First-principles data

| formula | space group | method | result |
|---|---|---|---|
| trigonal AcPaNi2Si2 | P-3m1, no. 164 | r2SCAN | Ac 6d partial density of states at the Fermi level per eV per Ac atom 0.23; Ac 5f partial density of states at the Fermi level per eV per Ac atom 0.041; Pa 6d partial density of states at the Fermi level per eV per Pa atom 0.27; Pa 5f partial density of states at the Fermi level per eV per Pa atom 0.53; Ni 3d partial density of states at the Fermi level per eV per Ni atom 0.17; Si 3p partial density of states at the Fermi level per eV per Si atom 0.16 |
| orthorhombic BaGeP | Pmma, no. 51 | r2SCAN+rVV10 | Ba 5d partial density of states at the Fermi level per eV per Ba atom 0.23; Ge 4s partial density of states at the Fermi level per eV per Ge atom 0.031; Ge 4p partial density of states at the Fermi level per eV per Ge atom 0.35; P 3p partial density of states at the Fermi level per eV per P atom 0.38 |
| orthorhombic Mg5Au6 | Immm, no. 71 | r2SCAN | Au 5d partial density of states at the Fermi level per eV per Au atom 0.047 |
| tetragonal BaMgPdSn2 | I-4m2, no. 119 | r2SCAN | Ba 5d partial density of states at the Fermi level per eV per Ba atom 0.38; Pd 4d partial density of states at the Fermi level per eV per Pd atom 0.28; Sn 5s partial density of states at the Fermi level per eV per Sn atom 0.043; Sn 5p partial density of states at the Fermi level per eV per Sn atom 0.52 |
| orthorhombic Ba3Ga2Al3 | Cmcm, no. 63 | r2SCAN | Ba 5d partial density of states at the Fermi level per eV per Ba atom 0.50; Ga 4s partial density of states at the Fermi level per eV per Ga atom 0.007; Ga 4p partial density of states at the Fermi level per eV per Ga atom 0.28; Al 3p partial density of states at the Fermi level per eV per Al atom 0.35 |
| Y2ZnAl | Fm-3m | r2SCAN | Y 4d partial density of states at the Fermi level per eV per Y atom 0.91; Zn 3d partial density of states at the Fermi level per eV per Zn atom 0.013; Al 3p partial density of states at the Fermi level per eV per Al atom 0.085 |
| tetragonal LaCu2Ag2 | I4/mmm, no. 139 | r2SCAN | La 5d partial density of states at the Fermi level per eV per La atom 0.89; La 4f partial density of states at the Fermi level per eV per La atom 0.097; Cu 3d partial density of states at the Fermi level per eV per Cu atom 0.083; Ag 4d partial density of states at the Fermi level per eV per Ag atom 0.052 |
| rhombohedral BaPb2As2 | R-3m, no. 166 | r2SCAN+rVV10 | Ba 5d partial density of states at the Fermi level per eV per Ba atom 0.001; Pb 6s partial density of states at the Fermi level per eV per Pb atom 0.001; Pb 6p partial density of states at the Fermi level per eV per Pb atom 0.002; As 4s partial density of states at the Fermi level per eV per As atom 0.00; As 4p partial density of states at the Fermi level per eV per As atom 0.005 |
| hexagonal ZnGa11 | P6/mmm, no. 191 | r2SCAN | Zn 3d partial density of states at the Fermi level per eV per Zn atom 0.008; Ga 4s partial density of states at the Fermi level per eV per Ga atom 0.11; Ga 4p partial density of states at the Fermi level per eV per Ga atom 0.26 |
| rhombohedral GaGeSb | R-3m, no. 166 | r2SCAN+rVV10 | Ga 4s partial density of states at the Fermi level per eV per Ga atom 0.002; Ga 4p partial density of states at the Fermi level per eV per Ga atom 0.025; Ge 4s partial density of states at the Fermi level per eV per Ge atom 0.024; Ge 4p partial density of states at the Fermi level per eV per Ge atom 0.055; Sb 5s partial density of states at the Fermi level per eV per Sb atom 0.004; Sb 5p partial density of states at the Fermi level per eV per Sb atom 0.068 |
| GdSi2 | I41/amd | r2SCAN | Gd 5d partial density of states at the Fermi level per eV per Gd atom 0.46; Gd 4f partial density of states at the Fermi level per eV per Gd atom 0.11; Si 3p partial density of states at the Fermi level per eV per Si atom 0.23 |
| monoclinic Th2CoSi2 | C2/m, no. 12 | r2SCAN | Th 6d partial density of states at the Fermi level per eV per Th atom 0.77; Th 5f partial density of states at the Fermi level per eV per Th atom 0.20; Co 3d partial density of states at the Fermi level per eV per Co atom 0.78; Si 3p partial density of states at the Fermi level per eV per Si atom 0.25 |